| Compound | Space group | Functional | Remark | Result |
|---|---|---|---|---|
| GaAlCu2Se4 | No. 82 | DFT-LDA | doubtful: it includes the strain energy of another functional's geometry | E_mix (ref. CuGaSe2 and CuAlSe2, both I-42d) 1.718 meV per atom |
| hexagonal nickel selenide | No. 194 | r2SCAN linear response, mean field | - | Néel temperature in the mean-field approximation (linear response) 729 K |